First-principles data

| crystal | symmetry | method | result |
|---|---|---|---|
| W2MoS9 | Cmmm, no. 65 | DFT (PBEsol) | unit cell volume (Z = 2) 654.4 Å³ |
| Hg4Ag5 | I4/mmm | SevenNet-0 (machine-learned potential) | unit-cell volume 367.9 Å³; number of formula units Z 2; volume per atom 20.44 Å³ |
| Bi2SiO4S | Pca2_1, no. 29 | HSE06 hybrid DFT | unit cell volume (Z = 4) 546.6 Å³ |
| Cu3Au-type TiIr3 | - | optPBE-vdW | unit-cell volume 58.89 Å³; number of formula units Z 1; volume per atom 14.72 Å³ |
| HfNb2GeO8 | Cm, no. 8 | AM05 | unit cell volume 335.4 Å³; number of atoms in the cell 24 |
| Cs4AuBr3 | Cmmm | DFT-LDA | unit cell volume 682.9 Å³; number of formula units Z 2 |
| Ba2Cu2CoO2S2 | I4/mmm | r2SCAN meta-GGA | cell volume V (Z = 2) 310.7 Å³ |
| Ba4MgAg3 | Pmm2, no. 25 | DFT (PBEsol) | unit-cell volume (8 atoms) 288.0 Å³ |